Simulation summary

Task: estimate the r2SCAN meta-GGA result for PdNiCu2 [R-3m].
Answer: total moment μ_tot 0.45 μB per formula unit

Task: estimate the r2SCAN meta-GGA result for In6Co4Mg [No. 121].
Answer: net magnetic moment 0.00 μB per formula unit

Q: What does r2SCAN+D4 give for MoO3·H2O [P21]?
A: The magnetic moment per formula unit is 0.00 μB.

Q: What does r2SCAN meta-GGA give for HgAuCs [No. 194]?
A: The total magnetic moment is 0.00 μB per formula unit.

Task: estimate the DFT-LDA result for Cu5Co [No. 10] (remark: another spin order may be lower).
Answer: total spin moment per formula unit 1.18 μB

Task: estimate the DFT (PBE) result for CuCo [No. 25] (remark: another spin order may be lower).
Answer: net magnetic moment 1.56 μB/formula unit

Q: What does r2SCAN+rVV10 give for Al3CsSb2Te2 [No. 119]?
A: The net moment is 0.00 μB/formula unit.

Q: What does r2SCAN+rVV10 give for Mg2Ga2WO4(OH)2Se2 [P3m1]?
A: The total magnetic moment is 0.00 μB/formula unit.

Q: What does DFT-LDA give for Fe2MnScC [No. 123]?
A: The total magnetic moment per formula unit is 1.76 μB.

Task: estimate the r2SCAN+rVV10 result for La4O [No. 221].
Answer: total spin moment 0.39 μB/formula unit

Q: What does r2SCAN+U give for V2LiK3F9 [No. 12]?
A: The total moment μ_tot is 0.00 μB per formula unit.

Q: What does r2SCAN+U+rVV10 give for KTiSn2Cl8 [P2/m]?
A: The total magnetic moment per formula unit is 0.00 μB.

Q: What does r2SCAN+rVV10 give for LiBSe2 [No. 115]?
A: The net magnetic moment is 0.00 μB per formula unit.

Task: estimate the r2SCAN meta-GGA result for ZnGeC [No. 1].
Answer: magnetic moment 0.00 μB per formula unit

Q: What does r2SCAN meta-GGA give for RbNb2O4 [Cmc21] (remark: the magnetic order is undecided)?
A: The magnetic moment is 0.26 μB per formula unit.

Q: What does r2SCAN meta-GGA give for Al3Zr5 [No. 193]?
A: The magnetic moment is 0.00 μB per formula unit.